Computed values

## triclinic Fe9Ga7O24 in P1, no. 1
r2SCAN+U results
electron density-of-states effective mass: 8.2 m_0
CB effective density of states at 300 K: 5.9e+20 cm⁻³
ΔE to next CB (same spin): 0.05 eV
hole mass: 5.0 m_0
valence band DOS mass: 4.8 m_0
N_V (300 K): 2.6e+20 cm⁻³

## trigonal Rb2Ga2Sb2O7 in P-3m1, no. 164
r²SCAN results
electron density-of-states effective mass: 1.4 m_0
CB effective density of states at 300 K: 4e+19 cm⁻³
energy separation to the next conduction band: 1.06 eV
hole mass: 4.9 m_0
valence band DOS mass: 8.4 m_0
N_V (300 K): 6.1e+20 cm⁻³

## orthorhombic Na3PO2S2 (sodium phosphorodithioate) in Pbca, no. 61
r²SCAN results
electron density-of-states effective mass: 0.50 m_0
CB effective density of states at 300 K: 8.9e+18 cm⁻³
energy separation to the next conduction band: 0.35 eV
hole mass: 10 m_0
valence band DOS mass: 9.4 m_0
N_V (300 K): 7.2e+20 cm⁻³

## orthorhombic RaPb3Se4 in Cmmm, no. 65
r2SCAN+rVV10 results
electron density-of-states effective mass: 0.32 m_0
CB effective density of states at 300 K: 4.5e+18 cm⁻³
energy separation to the next conduction band: 0.26 eV
hole mass: 0.49 m_0
valence band DOS mass: 0.99 m_0
N_V (300 K): 2.5e+19 cm⁻³

## BaLu2CuO5 in Pnma
r²SCAN results
electron density-of-states effective mass: 11 m_0
CB effective density of states at 300 K: 9.5e+20 cm⁻³
ΔE to next CB (same spin): 0.00 eV
hole mass: 12 m_0
valence band DOS mass: 14 m_0
N_V (300 K): 1.3e+21 cm⁻³

## rhombohedral Sc3SnS6 in R-3, no. 148
r²SCAN results
electron density-of-states effective mass: 0.78 m_0
CB effective density of states at 300 K: 1.7e+19 cm⁻³
energy separation to the next conduction band: 0.73 eV
hole mass: 0.92 m_0
valence band DOS mass: 1.2 m_0
N_V (300 K): 3.2e+19 cm⁻³

## monoclinic MgSbSe2Br in C2/m, no. 12
r2SCAN+rVV10 results
electron density-of-states effective mass: 0.62 m_0
CB effective density of states at 300 K: 1.2e+19 cm⁻³
energy separation to the next conduction band: 0.50 eV
hole mass: 1.7 m_0
valence band DOS mass: 2.3 m_0
N_V (300 K): 8.5e+19 cm⁻³

## orthorhombic Mg2(BO3)F in Pnma, no. 62
r²SCAN results
electron density-of-states effective mass: 0.48 m_0
CB effective density of states at 300 K: 8.3e+18 cm⁻³
energy separation to the next conduction band: 1.36 eV
hole mass: 9.4 m_0
valence band DOS mass: 18 m_0
N_V (300 K): 2e+21 cm⁻³

## monoclinic Tl3PmBi2S6 in C2/m, no. 12
r2SCAN+rVV10 results
electron density-of-states effective mass: 0.28 m_0
CB effective density of states at 300 K: 3.7e+18 cm⁻³
energy separation to the next conduction band: 0.93 eV
hole mass: 0.95 m_0
valence band DOS mass: 0.98 m_0
N_V (300 K): 2.4e+19 cm⁻³

## CaPtF5 in C2/c
r²SCAN results
electron density-of-states effective mass: 6.2 m_0
CB effective density of states at 300 K: 3.9e+20 cm⁻³
ΔE to next CB (same spin): 0.19 eV
hole mass: 1.3 m_0
valence band DOS mass: 6.0 m_0
N_V (300 K): 3.7e+20 cm⁻³

## triclinic C18H32O22Y2 in P-1, no. 2
r2SCAN+rVV10 results
electron density-of-states effective mass: 7.7 m_0
CB effective density of states at 300 K: 5.4e+20 cm⁻³
energy separation to the next conduction band: 0.17 eV
hole mass: 9.3 m_0
valence band DOS mass: 9.2 m_0
N_V (300 K): 7e+20 cm⁻³

## monoclinic Cs3ReCl2F6 in C2/m, no. 12
r²SCAN results
electron density-of-states effective mass: 16 m_0
CB effective density of states at 300 K: 1.6e+21 cm⁻³
ΔE to next CB (same spin): 4.22 eV
absolute energy difference between the majority- and minority-spin conduction band edges: 0.83 eV
hole mass: 43 m_0
valence band DOS mass: 11 m_0

## C8H11ClN4S in P-1
r2SCAN+rVV10 results
electron density-of-states effective mass: 11 m_0
CB effective density of states at 300 K: 8.9e+20 cm⁻³
energy separation to the next conduction band: 0.01 eV
hole mass: 2.8 m_0
valence band DOS mass: 2.6 m_0
N_V (300 K): 1.1e+20 cm⁻³

## orthorhombic PdCr2O6 in Pnnm, no. 58
r2SCAN+U results
electron density-of-states effective mass: 18 m_0
CB effective density of states at 300 K: 1.9e+21 cm⁻³
ΔE to next CB (same spin): 0.00 eV
hole mass: 4.7 m_0
valence band DOS mass: 4.2 m_0
N_V (300 K): 2.1e+20 cm⁻³

## monoclinic TlLaBr4 in C2/c, no. 15
r2SCAN+rVV10 results
electron density-of-states effective mass: 15 m_0
CB effective density of states at 300 K: 1.5e+21 cm⁻³
energy separation to the next conduction band: 0.00 eV
hole mass: 3.9 m_0
valence band DOS mass: 7.0 m_0
N_V (300 K): 4.6e+20 cm⁻³

## triclinic MgTaF6 in P-1, no. 2
r²SCAN results
electron density-of-states effective mass: 21 m_0
CB effective density of states at 300 K: 2.4e+21 cm⁻³
ΔE to next CB (same spin): 0.00 eV
absolute energy difference between the majority- and minority-spin conduction band edges: 0.37 eV
hole mass: 20 m_0
valence band DOS mass: 10 m_0

## tetragonal SrHF (strontium hydride fluoride) in P4/nmm, no. 129
r²SCAN results
electron density-of-states effective mass: 0.68 m_0
CB effective density of states at 300 K: 1.4e+19 cm⁻³
energy separation to the next conduction band: 2.63 eV
hole mass: 1.2 m_0
valence band DOS mass: 1.1 m_0
N_V (300 K): 3.1e+19 cm⁻³

## monoclinic C5H13N3O5 in P2_1, no. 4
r2SCAN+rVV10 results
electron density-of-states effective mass: 7.5 m_0
CB effective density of states at 300 K: 5.2e+20 cm⁻³
energy separation to the next conduction band: 0.00 eV
hole mass: 46 m_0
valence band DOS mass: 17 m_0
N_V (300 K): 1.7e+21 cm⁻³

## monoclinic Ca3PbTi4O12 in Pm, no. 6
r²SCAN results
electron density-of-states effective mass: 2.6 m_0
CB effective density of states at 300 K: 1.1e+20 cm⁻³
energy separation to the next conduction band: 0.07 eV
hole mass: 2.0 m_0
valence band DOS mass: 2.6 m_0
N_V (300 K): 1e+20 cm⁻³

## triclinic Na2Ni(SeO4)2 in P-1, no. 2
r2SCAN+U results
electron density-of-states effective mass: 0.47 m_0
CB effective density of states at 300 K: 8.1e+18 cm⁻³
ΔE to next CB (same spin): 0.34 eV
absolute energy difference between the majority- and minority-spin conduction band edges: 0.04 eV
hole mass: 8.4 m_0
valence band DOS mass: 8.9 m_0

## tetragonal Fr2WOCl5 in I4mm, no. 107
r2SCAN+U+rVV10 results
electron density-of-states effective mass: 7.0 m_0
CB effective density of states at 300 K: 4.7e+20 cm⁻³
ΔE to next CB (same spin): 0.00 eV
hole mass: 8.4 m_0
valence band DOS mass: 5.7 m_0
N_V (300 K): 3.4e+20 cm⁻³

## K2Cd2O3 in P21/c
r²SCAN results
electron density-of-states effective mass: 0.25 m_0
CB effective density of states at 300 K: 3.2e+18 cm⁻³
energy separation to the next conduction band: 3.65 eV
hole mass: 1.6 m_0
valence band DOS mass: 1.7 m_0
N_V (300 K): 5.5e+19 cm⁻³

## Hg3PuSe2Cl6 in C2/m
r2SCAN+rVV10 results
electron density-of-states effective mass: 16 m_0
CB effective density of states at 300 K: 1.5e+21 cm⁻³
ΔE to next CB (same spin): 0.30 eV
hole mass: 1.8 m_0
valence band DOS mass: 2.1 m_0
N_V (300 K): 7.6e+19 cm⁻³

## triclinic SrHgCl6 in P-1, no. 2
r2SCAN+rVV10 results
electron density-of-states effective mass: 8.0 m_0
CB effective density of states at 300 K: 5.6e+20 cm⁻³
energy separation to the next conduction band: 1.19 eV
hole mass: 1.6 m_0
valence band DOS mass: 2.9 m_0
N_V (300 K): 1.2e+20 cm⁻³

## monoclinic Sr2SiS4 in P2_1/m, no. 11
r²SCAN results
electron density-of-states effective mass: 1.0 m_0
CB effective density of states at 300 K: 2.5e+19 cm⁻³
energy separation to the next conduction band: 0.37 eV
hole mass: 1.3 m_0
valence band DOS mass: 2.2 m_0
N_V (300 K): 8.4e+19 cm⁻³

## monoclinic Tl3Np2PuSe6 in C2/m, no. 12
r2SCAN+rVV10 results
electron density-of-states effective mass: 5.1 m_0
CB effective density of states at 300 K: 2.9e+20 cm⁻³
ΔE to next CB (same spin): 0.07 eV
hole mass: 1.0 m_0
valence band DOS mass: 1.5 m_0
N_V (300 K): 4.8e+19 cm⁻³

## tetragonal Cs3(SeO4)F in I4/mcm, no. 140
r²SCAN results
electron density-of-states effective mass: 0.55 m_0
CB effective density of states at 300 K: 1e+19 cm⁻³
energy separation to the next conduction band: 0.65 eV
hole mass: 7.8 m_0
valence band DOS mass: 17 m_0
N_V (300 K): 1.8e+21 cm⁻³

## rhombohedral TlNdS2 in R-3m, no. 166
r2SCAN+rVV10 results
electron density-of-states effective mass: 2.9 m_0
CB effective density of states at 300 K: 1.2e+20 cm⁻³
energy separation to the next conduction band: 0.36 eV
hole mass: 0.36 m_0
valence band DOS mass: 0.37 m_0
N_V (300 K): 5.7e+18 cm⁻³

## orthorhombic LiCaBO3 (lithium calcium borate) in Pbca, no. 61
r²SCAN results
electron density-of-states effective mass: 0.56 m_0
CB effective density of states at 300 K: 1e+19 cm⁻³
energy separation to the next conduction band: 0.23 eV
hole mass: 3.2 m_0
valence band DOS mass: 4.8 m_0
N_V (300 K): 2.6e+20 cm⁻³

## trigonal CsNaTcF6 in P-31c, no. 163
r²SCAN results
electron density-of-states effective mass: 25 m_0
CB effective density of states at 300 K: 3.2e+21 cm⁻³
ΔE to next CB (same spin): 0.00 eV
absolute energy difference between the majority- and minority-spin conduction band edges: 1.36 eV
valence band DOS mass: 25 m_0
N_V (300 K): 3.1e+21 cm⁻³

## PrNpO4 in R-3m
r²SCAN results
electron density-of-states effective mass: 4.3 m_0
CB effective density of states at 300 K: 2.3e+20 cm⁻³
ΔE to next CB (same spin): 0.14 eV
absolute energy difference between the majority- and minority-spin conduction band edges: 0.68 eV
hole mass: 2.0 m_0
valence band DOS mass: 1.3 m_0

## cubic Ca12Bi4PN3 in Im-3m, no. 229
r2SCAN+rVV10 results
electron density-of-states effective mass: 0.54 m_0
CB effective density of states at 300 K: 9.9e+18 cm⁻³
energy separation to the next conduction band: 0.00 eV
hole mass: 0.26 m_0
valence band DOS mass: 0.49 m_0
N_V (300 K): 8.5e+18 cm⁻³